Simulation summary

Within r²SCAN with HSE06 band edges, Al2O3 covered by crystalline Pd3Ru, interfacial oxygen 4.5 nm⁻² (remark: a learned potential made the glass; doubtful) is found to have a φBp of 2.33 eV.

Within r²SCAN with HSE06 band edges, crystalline HfN on amorphous Al2O3 with 7 O/nm² between them (remark: a learned potential made the glass; doubtful) is found to have a φBp of 3.712 eV.

Within r²SCAN with HSE06 band edges, Hf on amorphous HfO2 (remark: a learned potential made the glass; doubtful) is found to have a φBp of 4.42 eV.

Within r²SCAN with hybrid band edges, amorphous Al0.6Sc0.4O1.5 on GaN (remark: a learned potential made the glass) is found to have a valence band offset (hole barrier) of 1.21 eV.

Al2O3 covered by Pt3Cu was studied in r²SCAN with HSE06 band edges (remark: a learned potential made the glass; doubtful), where its φBp equals 3.137 eV.

Within r²SCAN with HSE06 band edges, ZrO2 covered by crystalline Ta3NbN4 (remark: a learned potential made the glass; doubtful) is found to have a φBp of 3.315 eV.

HfSiO4 covered by crystalline Cu3Ta was studied in r²SCAN with HSE06 band edges (remark: a learned potential made the glass; doubtful), where its φBp equals 4.502 eV.

Within r²SCAN+rVV10 with HSE06 band edges, the cubic BaMoO3(100)/monoclinic Ba2ZnO3(001) interface (remark: this method failed a lab check: a barrier's change between two metals on one substrate) is found to have a φBp of 3.92 eV.